Computed values

BaCaPb (Pnma)
functional: PET-OMat-S (machine-learned potential)
volume of the unit cell: 477.3 Å³
number of formula units Z: 4

Ba3HfTi2O9 (Cm, monoclinic)
functional: DFT-PBEsol
volume of the unit cell (30 atoms): 396.2 Å³
volume per atom: 13.21 Å³